Simulation summary

Formula & Symmetry & System & Theory & Remark & Enthalpy of formation [eV/atom] \\
\hline
LiLuMg$_2$Cd$_4$Te$_8$ & P3m1 & - & r²SCAN & - & -0.88 \\
Ta$_4$NbW$_5$ & P4/mmm & - & SG4 & doubtful: it includes the strain energy of another functional's geometry & -0.09 \\
Sr$_6$S$_5$Se & C2/m & - & PET-MAD-S 1.6 (machine-learned potential) & - & -2.49 \\
MgMoO$_4$·H$_2$O & P-1 & - & r²SCAN & - & -2.02 \\
Si$_3$N$_2$O$_3$ & Cmcm & - & MACE-MPA-0 (machine-learned potential) & - & -1.83 \\
TaRu16Si15 & Fm-3m & - & r²SCAN & - & -0.62 \\
FeRuS$_2$ & P-4m2 & - & r²SCAN+rVV10 & - & -0.36 \\
CaMgSn$_2$Al & I-4m2 & - & optPBE-vdW & - & -0.29 \\
CaGeSi$_4$ & P-3m1 & - & r²SCAN & - & -0.21 \\
BaCmAgPo$_3$ & Cmcm & - & r²SCAN+rVV10 & - & -1.18 \\
Ti$_3$Co$_2$In$_3$ & P-62m & - & r²SCAN & - & -0.28 \\
Ni$_2$TaSn & P6$_3$/mmc & - & r²SCAN & - & -0.22 \\
L1₂-ordered Pt$_3$Ag & - & - & HSE & doubtful: it includes the strain energy of another functional's geometry & -0.01 \\
TiVC$_2$ & P6$_3$/mmc & - & r²SCAN & - & -0.71 \\
CeCoF$_6$ & R-3m & - & r²SCAN+U & - & -3.33 \\
BiSF & P3m1 & - & PBEsol+D3(BJ) & doubtful: it relaxed to a cell whose proportions differ from the given one's by over 8% & -1.31 \\
Na6CrFeSi2C2O14 & Pm & - & AM05 & not the ground state; doubtful: it includes the strain energy of another functional's geometry & -1.92 \\
V2ZrTiN4 & Cmmm & - & r²SCAN & not the ground state; doubtful & -1.51 \\
Zr3Cu3Zn14 & Im-3 & - & r²SCAN & - & -0.24 \\
SnWS$_4$ & P-6m2 & - & BEEF-vdW & - & -0.38 \\
BaAg2SiTe3Se & Cm & - & r²SCAN & - & -0.70 \\
Nb$_x$V$_{1-x}$As$_2$ (x = 0.25) & C2/m & chemically disordered alloy & r²SCAN & - & -0.46 \\
Dy6Ni17Si6 & Fm-3m & - & r²SCAN & - & -0.60 \\
Li$_2$CeFeH$_8$ & P2/m & - & r²SCAN & - & -0.35 \\